Sc₅Sb₃ in #193; r2SCAN; net spin magnetic moment including spin–orbit interaction 1.28 μB per formula unit